| compound | symmetry | method | relative total energy (P-6m2 phase taken as zero) [meV atom⁻¹] |
|---|---|---|---|
| cubic HfS (hafnium monosulfide) | F-43m | RPA@r²SCAN | 904.1 |